Calculated properties

When C6H5FN2O4 (Pc) is calculated with r2SCAN+rVV10, the calculated least direct gap slope with log volume is 0.02 eV and the hydrostatic bulk modulus is 7.9 GPa.